DFT results

According to DFT (r2SCAN), Ti2PtAl3 in Cmmm has a unit cell volume of 184.1 Å³ and a number of formula units Z of 2.
At the LAK level, SnPdNi₂ in P6₃/mmc shows a conventional cell volume of 122.6 Å³, a number of atoms in the cell of 8 and a volume per atom of 15.33 Å³.